At the r²SCAN level, As1 Bi3 Pb2 Zn2 (C2) shows a volume of the conventional unit cell of 535.1 Å³, a number of formula units Z of 2 and a volume per atom of 33.44 Å³.

According to r²SCAN, Cd5 Y1 (F-43m) has a volume of the conventional unit cell (Z = 4) of 555.7 Å³ and a volume per atom of 23.16 Å³.

At the r²SCAN level, cubic CsPbCl3 (Pm-3m) shows a volume of the conventional unit cell of 182.6 Å³, a number of formula units Z of 1 and a volume per atom of 36.53 Å³.

At the SevenNet-0 (machine-learned potential) level, Ti5Co4Ag (P4/mmm) shows a volume of the conventional unit cell of 140.8 Å³ and a number of formula units Z of 1.

According to SevenNet-l3i5 (machine-learned potential), O8 Si3 Sn1 (C2) has a volume of the conventional unit cell of 395.0 Å³ and a number of atoms in the cell of 24.

According to r²SCAN, Hf29 N18 O32 Ti1 (Cm) has a volume of the conventional unit cell (160 atoms) of 2216 Å³ and a volume per atom of 13.85 Å³.

According to PBE, Hg1 La3 N1 (Pm-3m) has a volume of the conventional unit cell (5 atoms) of 133.6 Å³.

According to r²SCAN, Bi2 Cd2 Ra1 (P-3m1) has a volume of the conventional unit cell (Z = 1) of 181.2 Å³.

At the MACE-MPA-0+D3(BJ) (machine-learned potential) level, HfNCl (R-3m) shows a volume of the conventional unit cell (hexagonal axes) of 304.3 Å³, a number of formula units Z of 6 and a volume per atom of 16.90 Å³.

At the PBEsol level, Ca2 S1 Se1 (R3m) shows a volume of the conventional unit cell (hexagonal axes) of 288.5 Å³ and a number of atoms in the cell of 12.

At the MACE-MPA-0 (machine-learned potential) level, C1 Hf2 O1 (R-3m) shows a volume of the conventional unit cell (hexagonal axes, Z = 3) of 146.3 Å³.

According to r²SCAN, C1 N1 (Pnnm) has a volume of the conventional unit cell (8 atoms) of 49.19 Å³ and a volume per atom of 6.149 Å³.

At the r²SCAN level, Cu1 Pt2 Sn1 (Pmmn) shows a volume of the conventional unit cell of 124.6 Å³ and a number of formula units Z of 2.

According to SevenNet-l3i5+D3(BJ) (machine-learned potential), lithium hexafluorozirconate (P-31m) has a volume of the conventional unit cell (Z = 1) of 101.5 Å³.

According to rev-vdW-DF2, As15 F80 P1 (P-6m2) has a volume of the conventional unit cell of 1447 Å³ and a number of atoms in the cell of 96.

According to r²SCAN, Au2 Ti1 (P6/mmm) has a volume of the conventional unit cell (3 atoms) of 50.97 Å³.

According to r²SCAN, Al1 Cu5 Ge1 (P4/mmm) has a volume of the conventional unit cell of 92.75 Å³, a number of formula units Z of 1 and a volume per atom of 13.25 Å³.

According to PET-OMat-S (machine-learned potential), In1 Na1 Se2 (P-3m1) has a volume of the conventional unit cell of 100.5 Å³, a number of atoms in the cell of 4 and a volume per atom of 25.12 Å³.

According to HSE06, Al2 Ga3 Sb5 (C2) has a volume of the conventional unit cell of 582.1 Å³ and a number of formula units Z of 2.

According to PBE, Ag1 Cl5 Cu2 Li2 (C2/m) has a volume of the conventional unit cell (20 atoms) of 433.1 Å³ and a volume per atom of 21.65 Å³.

According to PBE, Na2 Nb1 O6 Ta1 (R3) has a volume of the conventional unit cell (hexagonal axes) of 368.0 Å³ and a number of formula units Z of 3.

According to r2SCANh, sodium molybdate (Fd-3m) has a volume of the conventional unit cell (56 atoms) of 740.9 Å³ and a volume per atom of 13.23 Å³.

According to r²SCAN, Am1 H3 O3 (P63/m) has a volume of the conventional unit cell of 133.1 Å³ and a number of formula units Z of 2.

At the rev-vdW-DF2 level, Rb2OsO2F4 (C2/m) shows a volume of the conventional unit cell (18 atoms) of 296.3 Å³ and a volume per atom of 16.46 Å³.